With r2SCAN, we obtain for Mg2Rh2IrZn5 (space group P4/mbm) a volume of 15.1 Å³ per atom.